Computed values

crystal, symmetry, system, theory, result
C20H28N2O4, P-1, -, r2SCAN+rVV10, bulk modulus K 18 GPa
Ti4W2O, Fd-3m, partner: Mg(0001), r2SCAN+rVV10, Wad on Mg(0001) (r²SCAN+rVV10) 2.39 J m-2
Y3IrAl3Sn2, P-62m, -, r2SCAN, imaginary part of the interband dielectric function at 0.5 eV 12; imaginary part of the interband dielectric function at 0.75 eV 7.6; imaginary part of the interband dielectric function at 1 eV 11; imaginary part of the interband dielectric function at 1.25 eV 13; imaginary part of the interband dielectric function at 1.5 eV 15; imaginary part of the interband dielectric function at 2 eV 18
Li2Se(111)/hexagonal CdSe(10-10) interface, -, -, r2SCAN+rVV10 with HSE06 band edges, valence band offset Ev(Li2Se) − Ev(CdSe) -0.333 eV; conduction band offset Ec(Li2Se) − Ec(CdSe) 1.89 eV